PtCo3Al4 in P4/mmm, +1.5% [110] uniaxial strain
functional: DFT-r2SCAN
mean transverse normal strain: -0.405 %

YScIn2N4 in R3m, -2% [0001] uniaxial strain
functional: DFT-PBEsol
mean transverse normal strain: 0.453 %

NaLuO2 in P6_3/mmc, +1% [1-100] uniaxial strain
functional: DFT-r2SCAN
mean transverse normal strain: -0.175 %

TmCuGe in P6_3mc, +2.4% [11-20] uniaxial strain
functional: DFT-PBEsol
mean transverse normal strain: -1.054 %

delafossite copper indium oxide in R-3m, +1% [0001] uniaxial strain
functional: DFT-r2SCAN
mean transverse normal strain: -0.404 %

HfZr4Se5Te5 in P3m1, -1.5% uniaxial strain along [1-100]
functional: r²SCAN+rVV10
mean transverse normal strain: 0.324 %

TaMoVCrC2 in P4mm, +2% [110] uniaxial strain
functional: DFT-r2SCAN
mean transverse normal strain: -0.340 %

LiNbO3-type ZnGeO3 in R3c, +2% uniaxial strain along [11-20]
functional: DFT-r2SCAN
mean transverse normal strain: -0.559 %

3R-tantalum disulphide, -3% [0001] uniaxial strain
functional: r²SCAN+D3(BJ)
mean transverse normal strain: 0.094 %

Ta2Ir in I4/mmm, -1% [001] uniaxial strain
functional: DFT-r2SCAN
mean transverse normal strain: 0.417 %